DFT results

- Cd2AsI (space group I-42d), carriers: holes: PBEsol, with the gap widened to HSE06's electronic permittivity with the gap widened to HSE06's 6.8, static permittivity with the gap widened to HSE06's 12.1
- NaAsS2 (space group P2_1/c): PBEsol, with the gap widened to HSE06's electronic permittivity with the gap widened to HSE06's 5.6, static permittivity with the gap widened to HSE06's 9.2